DFT results

## ordered Ga₀.₈₇₅Al₀.₁₂₅P (space group F4̄3m), holes in the valence band
PBEsol on HSE06 bands+SOC results
remark: The power factor isn't converged with the carriers' mesh of wavevectors
density of states mass of all valleys at 300 K: 0.94 m_e
effective density of states at 300 K: 2.3 ×10¹⁹ per cm³
modelled Seebeck coefficient at 1e18 per cm3 at 300 K: 450 μV/K
modelled highest power factor at 300 K: 27 μW/(cm K²)
electronic permittivity: 9.10
static permittivity: 11.1